DFT results

- Ca4GeP [P4/mmm]: DFT (r2SCAN) unit-cell volume (6 atoms) 170.6 Å³, volume per atom 28.43 Å³
- GdPd2In [Immm]: DFT (r2SCAN) unit-cell volume (8 atoms) 156.9 Å³
- Zr8CuNiGa2 [P422]: hybrid DFT (HSE06) unit cell volume (Z = 1) 235.1 Å³, volume per atom 19.60 Å³
- InNaSe₂ [R3̄m]: DFT-PBEsol unit cell volume (hexagonal axes, 12 atoms) 285.8 Å³
- SrV2O4 [Cmcm]: DFT-PBEsol cell volume V (28 atoms) 304.5 Å³
- PdPt₄ [C2/m]: SevenNet-l3i5 (machine-learned potential) unit cell volume 156.5 Å³, number of atoms in the cell 10, volume per atom 15.65 Å³
- Ca₂S₃Te₂Zn₃ [R3m]: DFT (r2SCAN) volume of the conventional unit cell (hexagonal axes) 835.5 Å³, number of atoms in the cell 30
- BrHOSn [P2₁/c]: r2SCAN+rVV10 conventional cell volume 349.3 Å³, number of atoms in the cell 16
- Na₈O₁₈Si₇ [R3̄m]: DFT (r2SCAN) unit-cell volume (hexagonal axes, Z = 3) 1102 Å³
- Cu₃In₂O₆Sc [C2/m]: LDA+U cell volume 311.4 Å³, number of atoms in the cell 24
- GaAl3N2P2 [P3m1]: HISS+SOC volume of the conventional unit cell 120.4 Å³, number of formula units Z 1
- BaFe₂HfO₆ [R3]: DFT-PBE conventional cell volume (hexagonal axes) 382.3 Å³, number of atoms in the cell 30
- C14 ZrAl2 [P63/mmc]: revPBE cell volume V 216.0 Å³, number of formula units Z 4, volume per atom 18.00 Å³
- AlIn₂Sb₃ [I4̄m2]: PET-OMAD-S (machine-learned potential) unit-cell volume 391.4 Å³, number of atoms in the cell 12
- cubic SrTiO3 [Pm-3m]: LAK volume of the conventional unit cell 61.25 Å³, number of atoms in the cell 5, volume per atom 12.25 Å³
- CsCd2AlTe4 [C2221]: DFT (r2SCAN) volume of the conventional unit cell (Z = 4) 1167 Å³